DFT results

Within PBEsol, PdPt4Ni3 [I4/mmm] is found to have a unit cell volume (16 atoms) of 213.7 Å³.

Within r2SCAN, La2Cr2B3 [#12] is found to have a unit cell volume (Z = 12) of 1487 Å³.

Within PBEsol, FePd [P63/mmc] is found to have a unit cell volume of 53.29 Å³, a number of formula units Z of 2 and a volume per atom of 13.32 Å³.

Within PBEsol, Pt2Ag3 [#84] is found to have a unit cell volume of 159.0 Å³, a number of atoms in the cell of 10 and a volume per atom of 15.90 Å³.

Within HSE06, Ni7Cu [#225] is found to have a unit cell volume (Z = 4) of 355.0 Å³ and a volume per atom of 11.09 Å³.

Fr4RbAu5 [#83] was studied in HSEsol, where its unit cell volume (10 atoms) equals 377.8 Å³.

CdBe31Te32 [#215] was studied in HSE06, where its unit cell volume equals 1451 Å³ and its number of formula units Z equals 1.

Zr3AuAl3Si2 [#189] was studied in PBEsol, where its unit cell volume (9 atoms) equals 153.5 Å³.

Within PBE, LiFePO4 [Pnma] (remark: not the ground state) is found to have a unit cell volume (28 atoms) of 297.5 Å³.

KHfTe2 [#166] was studied in r2SCAN, where its unit cell volume (hexagonal axes, 12 atoms) equals 372.5 Å³.

KInS [#11] was studied in r²SCAN+SOC, where its unit cell volume (6 atoms) equals 182.7 Å³.

Within AM05, Pt3Ga [#166] is found to have a unit cell volume (hexagonal axes) of 175.3 Å³ and a number of formula units Z of 3.

Within r²SCAN+U, NiPd3O6 [#146] is found to have a unit cell volume (hexagonal axes, Z = 3) of 326.7 Å³.

Within TM, ZrNbRu2 [#225] is found to have a unit cell volume (Z = 4) of 261.8 Å³.

Y2TeS [R-3m] was studied in PBEsol, where its unit cell volume (hexagonal axes) equals 288.8 Å³ and its number of formula units Z equals 3.

Within vdW-DF-cx, W3HfS8 [#187] is found to have a unit cell volume (Z = 1) of 222.3 Å³.

Within PET-OMat-S (machine-learned potential), Ru10SiGe [#12] is found to have a unit cell volume of 332.9 Å³, a number of atoms in the cell of 24 and a volume per atom of 13.87 Å³.

Within r2SCAN, rhenium mononitride [#194] is found to have a unit cell volume of 84.48 Å³ and a number of atoms in the cell of 8.

CuMgS2 [#187] was studied in MACE-MPA-0 (machine-learned potential), where its unit cell volume equals 237.8 Å³, its number of atoms in the cell equals 12 and its volume per atom equals 19.82 Å³.

Y2GaCrO6 [#14] was studied in r2SCAN, where its unit cell volume equals 219.2 Å³ and its number of atoms in the cell equals 20.

MgMn2SiO6 [#146] was studied in r2SCAN (remark: not the ground state), where its unit cell volume (hexagonal axes, Z = 3) equals 285.3 Å³ and its volume per atom equals 9.509 Å³.

Within SevenNet-l3i5 (machine-learned potential), CoMnP [#62] is found to have a unit cell volume (12 atoms) of 135.3 Å³.

Within r²SCAN+rVV10, K2DySbTe4 [#10] is found to have a unit cell volume (8 atoms) of 279.9 Å³.

Within r2SCAN, Rh4PdPt3O8 [#166] is found to have a unit cell volume (hexagonal axes, 48 atoms) of 574.3 Å³.

Within PBE, Al3PAs2 [#156] is found to have a unit cell volume of 135.5 Å³ and a number of atoms in the cell of 6.

Within HSE06, alpha-silver aluminate is found to have a unit cell volume (hexagonal axes) of 132.4 Å³ and a number of atoms in the cell of 12.

magnesium fluoride [#164] was studied in r²SCAN+D4, where its unit cell volume (3 atoms) equals 34.78 Å³.

Within r²SCAN+rVV10, Hg2SiGeTe2 [Pm] is found to have a unit cell volume of 155.6 Å³ and a number of formula units Z of 1.

Within r2SCAN, Zr2Pt2AlSb [#122] is found to have a unit cell volume of 500.2 Å³ and a number of formula units Z of 4.

Within r²SCAN+D3(BJ), CClN [#59] is found to have a unit cell volume of 117.5 Å³ and a number of formula units Z of 2.

Within r2SCAN, Cd2ZnI6 [#14] is found to have a unit cell volume of 1395 Å³ and a number of formula units Z of 4.

hexagonal magnesium diboride was studied in PBEsol, where its unit cell volume equals 28.45 Å³ and its number of atoms in the cell equals 3.